Calculations on a 2D sheet of Hf2N2ClBr in R3m (2-layer) with DFT-LDA yield a cleavage energy of 0.2 J/m².
Calculations on a 2D sheet of MoSeTe in P-3m1 (4-layer) with PBE+D3(BJ) yield a cleavage energy of 0.6 J/m².
Calculations on a sheet of WMoS2Se2 in Cm (2 layers) with PBE+D3(BJ) yield a cleavage energy of 0.6 J/m².